Compound	Space group	Method	Result
nickel antimony sulfide	P213	DFT (r2SCAN)	cell volume V 208.4 Å³; number of atoms in the cell 12; volume per atom 17.37 Å³
ordered InAs0.5Sb0.5	I-42d	DFT (r2SCAN)	cell volume V 507.3 Å³; number of atoms in the cell 16
MgZnZrTiN4	P2/m	DFT-PBEsol	cell volume V 83.66 Å³; number of atoms in the cell 8
EuAu2	Imma	DFT (r2SCAN)	cell volume V 282.7 Å³; number of atoms in the cell 12
SnF3	Fm-3m	DFT-PBEsol	cell volume V 656.6 Å³; number of atoms in the cell 32
CoAg	R-3m	EAM (force field)	cell volume V (hexagonal axes) 85.78 Å³; number of atoms in the cell 6
Ba2Pd2Bi	Immm	r2SCAN+rVV10	cell volume V (Z = 2) 282.2 Å³; volume per atom 28.22 Å³
TiBeSi	P63/mmc	DFT (r2SCAN)	cell volume V (6 atoms) 75.42 Å³; volume per atom 12.57 Å³
MgZnO2	P4/mmm	DFT-PBEsol	cell volume V 38.19 Å³; number of formula units Z 1
GaAl3B2N6	P3m1	PET-MAD-S 1.6 (machine-learned potential)	cell volume V 109.3 Å³; number of atoms in the cell 12; volume per atom 9.110 Å³
Nb4Mo3Pt	Pmmm	DFT (r2SCAN)	cell volume V (8 atoms) 133.5 Å³; volume per atom 16.69 Å³
Zr6N5	C2/m	DFT-PBEsol	cell volume V (Z = 2) 284.2 Å³
silver molybdate	Fddd	DFT-PBE	cell volume V (56 atoms) 1015 Å³
Li2CP2	I4/mmm	WC	cell volume V (Z = 2) 239.2 Å³
VTiCN	P4/mmm	GFN1-xTB (tight binding)	cell volume V 35.19 Å³; number of atoms in the cell 4
Ba24Zr3RuO31S	P4mm	DFT (r2SCAN)	cell volume V 1257 Å³; number of atoms in the cell 60; volume per atom 20.95 Å³